Computed values

Q: What does DFT (LDA) give for GaAuLaCd (space group No. 216)?
A: The cell volume V (16 atoms) is 340.3 Å³.

Q: What does DFT-HSE06 give for ZnAgAu2 (space group No. 123)?
A: The unit cell volume is 66.92 Å³ and the number of formula units Z is 1.

Task: estimate the HISS+SOC result for VWIr2 (space group Cmmm).
Answer: unit-cell volume (8 atoms) 112.5 Å³

Task: estimate the DFT-r2SCAN result for Li2NiH4 (space group I4/mmm).
Answer: volume of the conventional unit cell (Z = 2) 117.5 Å³

Q: What does PET-OMat-S (machine-learned potential) give for GeSc2Te4 (space group Cmme)?
A: The unit cell volume is 824.6 Å³, the number of formula units Z is 4 and the volume per atom is 29.45 Å³.

Task: estimate the SevenNet-0 (machine-learned potential) result for AuSr2LiO4 (space group No. 123).
Answer: cell volume 115.4 Å³ and number of formula units Z 1

Task: estimate the DFT-PBE result for Mn12Sc2P7 (space group No. 174).
Answer: cell volume V (Z = 1) 258.5 Å³ and volume per atom 12.31 Å³

Q: What does DFT-PBEsol give for Mg3ZnO4 (space group R-3m)?
A: The cell volume V (hexagonal axes) is 226.6 Å³ and the number of formula units Z is 3.

Q: What does DFT-PBEsol give for SnZrBa2O6 (space group No. 225)?
A: The unit cell volume (40 atoms) is 584.5 Å³.

Task: estimate the DFT-PBEsol result for ZrNbN (space group No. 129).
Answer: cell volume 86.97 Å³, number of atoms in the cell 6 and volume per atom 14.49 Å³

Task: estimate the SevenNet-0 (machine-learned potential) result for In2Si2O7 (space group No. 14).
Answer: volume of the conventional unit cell 271.1 Å³ and number of atoms in the cell 22

Task: estimate the rigid-ion Morse (force field) result for Li2O (space group P42/mnm).
Answer: volume of the conventional unit cell 59.81 Å³ and number of formula units Z 2